Computed values

Calculations on tetragonal Sc-Mg-Rh-In compound ScMgRh4In2 [P4/mmm] with DFT (r2SCAN) yield an incompressibility of 159 GPa. With r²SCAN+rVV10 shifted to the HSE06 gap, we obtain for trigonal ZnMn2O8 (zinc manganese oxide) [P-3] a refractive index in the long-wavelength limit of 2.39, a high-frequency dielectric constant of 5.73, a refractive index at 589 nm of 2.65, a long-wavelength refractive-index anisotropy of 0.058, a birefringence (λ = 589 nm) of 0.057 and an Abbe value of 5.6. Calculations on LaIrO3 [Pnma] with AMSET (on r²SCAN's bands) yield an electron mobility μn in the solar cell of 4.2 cm² V⁻¹ s⁻¹ and a μh in the photovoltaic cell of 4.7 cm² V⁻¹ s⁻¹. With MS0, we obtain for Cd2HgZn3Te6 [P3m1] a calculated minimum vertical band gap of 0.511 eV.